DFT results

RbSbB2O6 (Cc) | r2SCAN | conduction-band effective mass: 0.63 mₑ
Ba2Pt2Al (C2/c) | r2SCAN | ε1 at 633 nm: -5.3 | imaginary permittivity ε″ at 633 nm: 14
ZrSnTe (P4/nmm) | r²SCAN + SOC (remark: The undoped crystal's own electrons and holes change the coefficient by 10 μV/K or more up to 10²⁰ per cm³ at 300 K, up to 10²¹ at 600 K and up to 10²¹ at 900 K, and the second set's often at heavier doping and lower temperature too. Those values hang on the overlap, and on giving electrons and holes the same relaxation time. r2SCAN can close a real gap. HSE06 gives these bands no gap) | intrinsic conductivity normalised by the relaxation time τ at room temperature: 82 ×10¹⁸ per Ω m s | intrinsic conductivity normalised by the relaxation time τ at 600 K: 120 ×10¹⁸ per Ω m s | intrinsic conductivity normalised by the relaxation time τ at 900 K: 140 ×10¹⁸ per Ω m s
C15H17ClO (P21) | r²SCAN+rVV10 | VB1–VB2 splitting: 0.00 eV
MgAg2Zn6 (Immm) | r2SCAN | electric field gradient Vzz at Mg: 0.54 ×10²¹ V/m² | Mg quadrupolar asymmetry parameter ηQ: 0.10 | Mg NQCC (absolute value): 2.62 MHz | highest zero-field quadrupole resonance frequency of the Mg nuclei: 0.784 MHz
Hf6Ru5Ir (Immm) | r2SCAN | distance between the nearest hafnium and ruthenium atoms: 2.79 angstrom | distance between the nearest hafnium and iridium atoms: 2.81 angstrom
Al2GeO4F2 (Pnma), electrons | HSE06 + SOC | absolute Seebeck coefficient S(T = 900 K) at doping level N = 1e+18 cm⁻³: -533 μV/K | absolute Seebeck coefficient S(T = 900 K) at doping level N = 1e+19 cm⁻³: -336 μV/K | absolute Seebeck coefficient S(T = 900 K) at doping level N = 1e+20 cm⁻³: -155 μV/K
CdZnTe2 (100) (P-4m2) [zincblende (110)]/AgInTe2 (110) (I-42d) interface | HSE06 (remark: not checked against measurements) | VBO (film relative to the substrate): -0.20 eV | CBO (film relative to the substrate): 0.54 eV